Task: estimate the r2SCAN + SOC result for Mn2FeN2 (I4/mmm).
Answer: orbital contribution to the Mn magnetic moment with spins oriented along the c axis -0.004 μB, orbital contribution to the Fe magnetic moment with spins oriented along the c axis 0.092 μB, orbital contribution to the N magnetic moment with spins oriented along the c axis -0.004 μB, orbital magnetic moment of manganese with spins along the a axis -0.002 μB, orbital magnetic moment of iron with spins along the a axis 0.024 μB and orbital magnetic moment of nitrogen with spins along the a axis 0.001 μB